We ran r²SCAN+rVV10 with HSE06 band edges on CsAgCl2 in Cmcm (remark: only lower bounds) and found that its n-type pinning energy below the conduction band minimum is 1.88 eV.